According to DFT-PBEsol, rhombohedral GeSi₂N₄ (space group R3m) has a volume of the unit cell (hexagonal axes, 42 atoms) of 373.8 Å³.

At the DFT-PBE level, rhombohedral ScIn₃O₆ (space group R-3) shows a unit cell volume (hexagonal axes) of 776.5 Å³ and a number of atoms in the cell of 60.

According to MACE-MPA-0 (machine-learned potential), rhombohedral BiSb₇ (space group R3m) has a volume of the conventional unit cell (hexagonal axes, Z = 3) of 792.9 Å³.

According to DFT-r2SCAN, hexagonal Sr₂PdAlGa₂ (space group P-6m2) has a conventional cell volume of 154.4 Å³ and a number of atoms in the cell of 6.

At the DFT-r2SCAN level, rhombohedral InBiTe₂ (space group R3m) shows a unit cell volume (hexagonal axes) of 426.7 Å³ and a number of formula units Z of 3.

At the DFT-PBE level, orthorhombic SbTaN₂O (space group Fmmm) shows a unit cell volume (40 atoms) of 531.1 Å³.

According to DFT-PBEsol, monoclinic CoInSi (space group P2₁/m) has a unit cell volume of 91.33 Å³, a number of formula units Z of 2 and a volume per atom of 15.22 Å³.

According to DFT-PBE, tetragonal TaWGe₄ (space group P4/mmm) has a conventional cell volume (Z = 1) of 95.33 Å³.